We ran SevenNet-0 (machine-learned potential) on K$_5$NaS$_3$ (potassium sodium sulfide) [P$\bar{6}$2m] and found that its unit cell volume (9 atoms) is 305.3 Å³.
When MgMnO$_2$ (magnesium manganese oxide) [P4/mmm] is calculated with HSE12s (remark: not the ground state), the unit cell volume is 40.51 Å³, the number of formula units Z is 1 and the volume per atom is 10.13 Å³.